Calculated properties

Bi2LuY (R-3m) by r2SCAN+rVV10 => volume of the conventional unit cell (hexagonal axes, 12 atoms) 362.8 Å³
CrRhV4 (P4_2/mmc) by r²SCAN => volume of the conventional unit cell 316.6 Å³, number of atoms in the cell 24, volume per atom 13.19 Å³